{"compound": "ScSb contact on 6H-SiC(000-1)", "method": "DFT (r2SCAN)", "interface energy [J/m²]": 2.12}
{"compound": "Zr3Ga2 contact on 3C-SiC(001)", "method": "DFT (r2SCAN)", "interface energy [J/m²]": 1.22}
{"compound": "FeNi contact on SiGe(110)", "method": "DFT (r2SCAN)", "interface energy [J/m²]": 1.76}
{"compound": "HfSi contact on 3C-SiC(110)", "method": "DFT (r2SCAN)", "interface energy [J/m²]": 2.67}
{"compound": "TiRu contact on c-BN(110)", "method": "DFT (r2SCAN)", "interface energy [J/m²]": 3.05}
{"compound": "Ru on InAlAs2(110)", "method": "DFT (r2SCAN)", "interface energy [J/m²]": 1.10}
{"compound": "La contact on SiGe(110)", "method": "DFT (r2SCAN)", "interface energy [J/m²]": -2.75}
{"compound": "PtGe contact on 6H-SiC(0001)", "method": "DFT (r2SCAN)", "interface energy [J/m²]": 1.29}
{"compound": "YSi on Si(111), with segregated Al", "method": "DFT (r2SCAN)", "interface energy [J/m²]": 0.82}
{"compound": "YPt3 contact on InAs(001)", "method": "DFT (r2SCAN)", "interface energy [J/m²]": 0.28}
{"compound": "YPd3 contact on diamond(001)", "method": "DFT (r2SCAN)", "interface energy [J/m²]": 4.12}
{"compound": "Cu on InGaP2(001)", "method": "DFT (r2SCAN)", "interface energy [J/m²]": 1.04}